* ZnBeSe2 (space group P3m1): r2SCAN lattice vibrational free energy at 50 K 42 meV atom⁻¹, lattice vibrational free energy at 100 K 39 meV atom⁻¹, lattice vibrational free energy at 200 K 23 meV atom⁻¹, lattice vibrational free energy at 298 K -2 meV atom⁻¹, lattice vibrational free energy at 600 K -121 meV atom⁻¹, lattice vibrational free energy at 1000 K -337 meV atom⁻¹
* IrV3Te8 (space group C2/m): r2SCAN+rVV10 enthalpy of formation -0.41 eV atom⁻¹
* trigonal Li₂CeN₂ (space group P3̄m1): r2SCAN dNN(Li–N) 2.05 Å, dNN(Ce–N) 2.41 Å
* tetragonal Zr₂FeIr (space group P4/mmm): r2SCAN Fermi-level density of states 0.53 per eV per atom
* orthorhombic CoTaS₄ (space group Pmn2₁): r2SCAN+rVV10 conduction-band mass along the layers 0.83 m_e, m*_DOS (electrons) 1.6 m_e, CB effective density of states at 300 K 5e+19 per cm³, energy of the next conduction band above the lowest one 0.00 eV, effective mass (holes) 1.5 m_e, hole eff. mass (in-plane) 1.2 m_e
* non-crystalline Hf₀.₅La₀.₃₄Al₀.₁₆O₁.₂₅N₀.₃₃: r2SCAN+rVV10 (remark: a learned potential made the glass) density ρ 7.537 g/cm3, E 118.354 GPa, average cation coordination 5.897, bond length (mean) 2.240 Å, formation energy per atom (E_form) -3.207 eV atom⁻¹
* orthorhombic GeSeS (space group Pmm2), hole-type charge carriers: HSE06 + SOC 300 K Seebeck coefficient when doped to 1e+18 carriers per cubic centimeter 588 μV K⁻¹, 300 K Seebeck coefficient when doped to 1e+19 carriers per cubic centimeter 390 μV K⁻¹, 300 K Seebeck coefficient when doped to 1e+20 carriers per cubic centimeter 194 μV K⁻¹, 300 K Seebeck coefficient when doped to 1e+21 carriers per cubic centimeter 40 μV K⁻¹
* AuSn2Se (space group R-3m): r2SCAN+rVV10 interband part of Im ε(ω) at a photon energy of 3 eV 11, interband part of Im ε(ω) at a photon energy of 5 eV 3.8